Computed values

r2SCAN run on Pd3Pt2Be4 (I4/mmm) finished: unit cell volume = 209.9 Å³, number of atoms in the cell = 18
r2SCAN run on Ru2GaAl3 (C2) finished: conventional cell volume = 165.2 Å³, number of formula units Z = 2
r²SCAN+rVV10 run on Cr15Ta16MoO88 (R3m) finished: unit-cell volume (hexagonal axes) = 5069 Å³, number of formula units Z = 3
r2SCAN run on NaSnN (P63mc) finished: unit cell volume = 104.6 Å³, number of formula units Z = 2, volume per atom = 17.43 Å³
PET-OMAD-S (machine-learned potential) run on HfSiC2 (P63mc) finished: unit cell volume = 104.5 Å³, number of atoms in the cell = 8, volume per atom = 13.06 Å³
MACE-MPA-0 (machine-learned potential) run on Cr5Ru3 (Cmmm) finished: unit cell volume (16 atoms) = 204.3 Å³
r2SCAN run on Pd8SnAs2 (C2/m) finished: unit cell volume = 346.9 Å³, number of formula units Z = 2
PBEsol run on TiCo5In2N2 (I4/mmm) finished: cell volume (20 atoms) = 230.1 Å³
r²SCAN+D3(BJ) run on CaCdRuZn3 (R3m) finished: conventional cell volume (hexagonal axes, Z = 3) = 303.0 Å³
r2SCAN run on Sc4N3S (C2/m) finished: unit cell volume (16 atoms) = 205.6 Å³
LDA run on infinite-layer CaCoO2 (P4/mmm) finished: unit cell volume (4 atoms) = 42.95 Å³, volume per atom = 10.74 Å³
SevenNet-0 (machine-learned potential) run on B2 TaRu (Pm-3m) finished: cell volume = 32.19 Å³, number of atoms in the cell = 2
r2SCAN run on Mn2Cu (Fmmm) finished: conventional cell volume (Z = 4) = 160.8 Å³, volume per atom = 13.40 Å³
r²SCAN+rVV10 run on tetradymite-type Sb2Te2Se (R-3m) finished: cell volume (hexagonal axes) = 465.8 Å³, number of formula units Z = 3
PBEsol run on Mg4Mn4SnSi2Ge (I4mm) finished: unit-cell volume (24 atoms) = 389.1 Å³
PBEsol+U run on Ti3GeO8 (Pmmm) finished: volume of the unit cell (Z = 1) = 122.4 Å³